Computed values

* B2 AlRu (space group #221): r²SCAN conventional cell volume (2 atoms) 26.75 Å³
* PdSrZn (space group #62): r²SCAN conventional cell volume (12 atoms) 266.8 Å³
* AsNi2Sn (space group #59): r²SCAN conventional cell volume (Z = 2) 123.2 Å³
* Pb4Se3Te (space group #12): HSEsol conventional cell volume 472.2 Å³, number of formula units Z 2
* Ga3PBiSb (space group P3m1): GGA-PBEsol conventional cell volume 159.7 Å³, number of atoms in the cell 6
* TiW (space group #38): SevenNet-0 (machine-learned potential) conventional cell volume 259.4 Å³, number of atoms in the cell 16, volume per atom 16.21 Å³
* chalcopyrite AgFeSe2: HSE conventional cell volume (Z = 4) 394.4 Å³, volume per atom 24.65 Å³
* CrF6MnNa (space group #102): r2SCAN+U conventional cell volume (18 atoms) 226.4 Å³
* MgO2V (space group #141): HSE conventional cell volume 154.1 Å³, number of formula units Z 4
* Co2VZn (space group #225): r²SCAN conventional cell volume 186.4 Å³, number of formula units Z 4
* GaInV4 (space group #12): HSE12s+SOC conventional cell volume 175.6 Å³, number of formula units Z 2
* S4Sb4Si3Sn (space group #1): rev-vdW-DF2 conventional cell volume 325.4 Å³, number of formula units Z 1
* Ir24Zn24B (space group Pm): r²SCAN conventional cell volume (49 atoms) 675.2 Å³
* MgHfRuPt (space group F-43m): r²SCAN conventional cell volume 258.7 Å³, number of formula units Z 4
* Hg2IBr (space group I4mm): r2SCAN+rVV10 conventional cell volume 261.0 Å³, number of formula units Z 2, volume per atom 32.62 Å³
* InSn2 (space group #139): PET-OMat-S (machine-learned potential) (remark: doubtful: it relaxed to a cell whose proportions differ from the given one's by over 8%) conventional cell volume 168.5 Å³, number of atoms in the cell 6